Calculated properties

PBEsol predicts that Cu2SrGe in R-3m, rhombohedral has a cell volume V (hexagonal axes, 12 atoms) of 238.3 Å³ and a volume per atom of 19.86 Å³. PBEsol predicts that BaGeN2 in P4/nmm, tetragonal has a unit cell volume of 121.3 Å³ and a number of formula units Z of 2. PET-MAD-S 1.6 (machine-learned potential) predicts that Ga3Sb2 in P-3m1, trigonal has a unit-cell volume (5 atoms) of 124.2 Å³. PBEsol gives RbCu2VS4 in Ama2 a unit-cell volume (Z = 4) of 706.2 Å³. r2SCAN+rVV10 gives TcRbN2 in I-42d, tetragonal a conventional cell volume of 291.7 Å³ and a number of formula units Z of 4. PET-MAD-S 1.6 (machine-learned potential) predicts that CsNaCl2 in R-3m has a cell volume V (hexagonal axes) of 368.1 Å³ and a number of atoms in the cell of 12. PBE predicts that Si4Ge3Sn in Pm, monoclinic has a unit cell volume of 185.8 Å³ and a number of atoms in the cell of 8. r2SCAN+D3(BJ)-ATM predicts that Zn4W2Ti3Sc3 in I4/mmm, tetragonal has a volume of the conventional unit cell of 405.9 Å³ and a number of formula units Z of 2. PBEsol gives lithium orthoborate in P2_1/c, monoclinic a cell volume of 241.4 Å³ and a number of formula units Z of 4. r2SCAN+rVV10 gives magnesium tungsten oxide in C2/m, monoclinic a unit cell volume (Z = 8) of 600.5 Å³. TPSS gives Pb2SSe in R-3m, rhombohedral a unit cell volume (hexagonal axes, 12 atoms) of 336.1 Å³. PBEsol predicts that NbTe in P63/mmc has a volume of the unit cell of 90.88 Å³ and a number of atoms in the cell of 4. MACE-MPA-0 (machine-learned potential) gives AlMoTiC in P6_3mc, hexagonal a unit cell volume (Z = 2) of 106.8 Å³ and a volume per atom of 13.35 Å³. r²SCAN predicts that Ga2ZnIrSc4 in R-3m, rhombohedral has a conventional cell volume (hexagonal axes) of 432.0 Å³, a number of atoms in the cell of 24 and a volume per atom of 18.00 Å³. r2SCAN-L gives CdCu7 in Fm-3m, cubic a volume of the conventional unit cell (32 atoms) of 410.7 Å³ and a volume per atom of 12.83 Å³. PBEsol predicts that Al4CuIr in C2/m, monoclinic has a unit-cell volume of 168.5 Å³, a number of formula units Z of 2 and a volume per atom of 14.04 Å³. PBEsol predicts that MgGeSb2 in Pna2_1, orthorhombic has a volume of the conventional unit cell (Z = 4) of 499.7 Å³. r²SCAN gives Fe4GeAs3 in Pm, monoclinic a conventional cell volume (8 atoms) of 111.7 Å³ and a volume per atom of 13.96 Å³. SevenNet-l3i5 (machine-learned potential) predicts that VAu in P2/m has a unit cell volume of 94.79 Å³ and a number of formula units Z of 3. r²SCAN predicts that SnLi2S2Se in Cmc2_1, orthorhombic has a volume of the conventional unit cell of 560.2 Å³ and a number of formula units Z of 4. r²SCAN predicts that AlLa3Ge3 in Imm2, orthorhombic has a volume of the conventional unit cell of 360.4 Å³, a number of atoms in the cell of 14 and a volume per atom of 25.74 Å³. MACE-MPA-0 (machine-learned potential) predicts that NiPtIrHf in Pmmm, orthorhombic has a cell volume V of 60.20 Å³ and a number of formula units Z of 1. HSE06 predicts that Pd8Pt4Zr3Hf in I4/mmm, tetragonal has a cell volume V of 509.7 Å³ and a number of atoms in the cell of 32. r²SCAN predicts that Ti3Mn4Ru2Ge3 in I4/mmm has a unit cell volume (24 atoms) of 332.9 Å³ and a volume per atom of 13.87 Å³. EAM (force field) gives W2Ta3 in R-3m, rhombohedral a unit cell volume (hexagonal axes, Z = 3) of 256.2 Å³. r2SCAN+rVV10 predicts that Cu2NiGeP4 in P2_1/c, monoclinic has a volume of the unit cell of 470.7 Å³ and a number of formula units Z of 4. PBEsol gives ZrNaK2OF5 in I4mm, tetragonal a volume of the conventional unit cell of 317.4 Å³, a number of formula units Z of 2 and a volume per atom of 15.87 Å³. PBE gives Hf2Ca2SiCl5 in Immm, orthorhombic a conventional cell volume of 478.8 Å³ and a number of atoms in the cell of 20. CHGNet 0.3.0 (machine-learned potential) predicts that orthorhombic zinc tin nitride in Pna2_1, orthorhombic has a unit-cell volume of 222.6 Å³ and a number of formula units Z of 4. r2SCAN+rVV10 predicts that ZnCdI4 in I4_1cd, tetragonal has a unit cell volume (96 atoms) of 3708 Å³. r²SCAN gives MoTa5 in P2/m, monoclinic a unit-cell volume of 105.5 Å³ and a number of formula units Z of 1. r2SCAN+D3(BJ)-ATM predicts that CaS2 in C2/c has a volume of the conventional unit cell of 263.3 Å³, a number of atoms in the cell of 12 and a volume per atom of 21.94 Å³.